Computed values

Gd4BiSbO4 in Pmmn, 2 + 2 superlattice; DFT-PBEsol; atomic volume: 19.9 Å^3/atom
a-Zn0.6Si0.4O1.4 deposited on 4H-SiC; dielectric-dependent PBE0 (remark: a learned potential made the glass); computed Eg (insulator): 5.891 eV
V5Se8 in C2/m; DFT-r2SCAN; theoretical density: 5.59 g cm⁻³; energy relative to competing phases: -16 meV/atom; cohesive energy: 4.33 eV per atom; electronic DOS g(EF): 0.06 per eV per atom
NiAgZnBi2 in P4/nmm; r²SCAN+rVV10; E_form: 0.05 eV per atom